DFT results

yttrium magnesium manganese oxide Y2MgMnO6 [C2/m, monoclinic]
functional: r²SCAN+U
electric field gradient Vzz at Mn: 1.28 ×10²¹ V/m²
EFG asymmetry parameter η at the Mn site: 0.58
Mn quadrupolar coupling magnitude: 10.2 MHz
highest Mn NQR frequency: 2.90 MHz